First-principles data

According to r2SCAN, Sc2FeCo3 in R-3m (remark: doubtful) has a volume of the conventional unit cell (hexagonal axes, Z = 3) of 250.3 Å³.
According to r2SCAN, Cd2ScSbO6 in P21/c has a unit-cell volume of 238.6 Å³, a number of atoms in the cell of 20 and a volume per atom of 11.93 Å³.
According to PBE, LaIr3Si2 in P6/mmm has a conventional cell volume (Z = 1) of 102.4 Å³ and a volume per atom of 17.06 Å³.
At the r2SCAN level, GeCN2 in P2/c shows a unit cell volume (Z = 2) of 138.0 Å³.
According to rVV10, Ti3SO5 in P31m has a unit cell volume of 128.0 Å³, a number of formula units Z of 1 and a volume per atom of 14.22 Å³.
At the r2SCAN level, SrTcO3 in I4/mcm shows a conventional cell volume of 247.4 Å³ and a number of formula units Z of 4.
According to LDA, scheelite-type calcium molybdenum oxide has a unit cell volume of 291.8 Å³, a number of atoms in the cell of 24 and a volume per atom of 12.16 Å³.
At the MACE-MPA-0 (machine-learned potential) level, La2Ni4AuSb3 in P-4m2 shows a unit cell volume of 200.8 Å³ and a number of atoms in the cell of 10.